Compound  Space group  Theory  Remark  Result
RuFeP2  Pmc21  SevenNet-0 (machine-learned potential)  doubtful: it relaxed to a cell whose proportions differ from the given one's by over 8%  conventional cell volume 100.1 Å³; number of formula units Z 2
tetragonal FeCu7  I4/mmm, no. 139  PBEsol  -  conventional cell volume 182.0 Å³; number of atoms in the cell 16